| Compound | Symmetry | Theory | Mean in-plane effective mass of electrons me* [m₀] |
|---|---|---|---|
| ZnGa5Se6 | P-3m1, #164 | r²SCAN+D4 | 0.14 |